With r2SCAN+rVV10, we obtain for Rb3SF (space group #127) a cell volume V (10 atoms) of 291.9 Å³ and a volume per atom of 29.19 Å³. With r2SCAN, we obtain for CuYS2 (space group Pnma) a cell volume V of 324.0 Å³ and a number of atoms in the cell of 16. Calculations on NaBeAs (space group P4/nmm) with r2SCAN yield a cell volume V (Z = 2) of 103.2 Å³. With r2SCAN, we obtain for cubic perovskite KMnF3 (space group #221) a cell volume V of 73.35 Å³, a number of formula units Z of 1 and a volume per atom of 14.67 Å³. With PBE, we obtain for PrZn3 (space group #62) a cell volume V of 320.8 Å³ and a number of atoms in the cell of 16. With LDA, we obtain for MgIrF6 (space group #148) a cell volume V (hexagonal axes, 24 atoms) of 263.9 Å³. Calculations on SrLaRu2Ge2 (space group #99) with MACE-MPA-0 (machine-learned potential) yield a cell volume V (Z = 1) of 137.6 Å³. Calculations on Li2PaPuCl8 (space group #2) with r2SCAN+rVV10 yield a cell volume V of 327.5 Å³ and a number of formula units Z of 1. Calculations on BaTeI (space group #71) with PBEsol yield a cell volume V of 501.7 Å³, a number of formula units Z of 4 and a volume per atom of 41.81 Å³. With PET-OMAD-S (machine-learned potential), we obtain for simple cubic Bi a cell volume V (1 atom) of 33.34 Å³ and a volume per atom of 33.34 Å³. Calculations on TaCo2Al (space group #123) with PET-OMat-S (machine-learned potential) yield a cell volume V (4 atoms) of 52.99 Å³. Calculations on ordered CuAlS0.5Te1.5 (space group #5) with PBEsol yield a cell volume V (16 atoms) of 390.3 Å³. Calculations on La2HfSe5 (space group Pnma) with HSE06 yield a cell volume V of 793.3 Å³ and a number of formula units Z of 4. With r2SCAN, we obtain for TiWRhGa (space group #44) a cell volume V (8 atoms) of 118.2 Å³ and a volume per atom of 14.77 Å³. With TM, we obtain for CdHgSe2 (space group #115) a cell volume V of 231.2 Å³, a number of formula units Z of 2 and a volume per atom of 28.91 Å³. With HSE06, we obtain for ZnSnSSe (space group #10) a cell volume V of 173.4 Å³, a number of atoms in the cell of 8 and a volume per atom of 21.68 Å³.